Computed values

Zn2SnSiP4 [I-4]
functional: r²SCAN
powder d: 53.3 pm/V
largest d with pump and harmonic polarised alike: 72.8 pm/V
Miller ratio: 0.074 pm/V

CaO$_6$Sc$_2$Zr [R3]
functional: r²SCAN
powder d: 1.95 pm/V
largest d with pump and harmonic polarised alike: 2.80 pm/V
Miller ratio: 0.061 pm/V

CsGaHO$_{10}$P$_3$ [C2]
functional: r²SCAN
powder d: 0.34 pm/V
largest d with pump and harmonic polarised alike: 0.57 pm/V
Miller ratio: 0.122 pm/V

In(NO$_3$)$_3$ (indium(III) nitrate) [Cc]
functional: r²SCAN
powder d: 1.43 pm/V
largest d with pump and harmonic polarised alike: 2.93 pm/V
Miller ratio: 0.627 pm/V

Ca$_3$GeS$_4$ [Pmm2]
functional: r²SCAN
powder d: 102 pm/V
largest d with pump and harmonic polarised alike: 180 pm/V
Miller ratio: 0.536 pm/V

Bi2GeO5 [Cmc21]
functional: r²SCAN
powder d: 2.90 pm/V
largest d with pump and harmonic polarised alike: 4.36 pm/V
Miller ratio: 0.051 pm/V

La$_6$MgS$_{14}$Sn$_2$ [P3]
functional: r²SCAN
powder d: 4.24 pm/V
largest d with pump and harmonic polarised alike: 4.93 pm/V
Miller ratio: 0.026 pm/V

CdGaPS [R3m]
functional: r²SCAN
powder d: 27.0 pm/V
largest d with pump and harmonic polarised alike: 41.8 pm/V
Miller ratio: 0.099 pm/V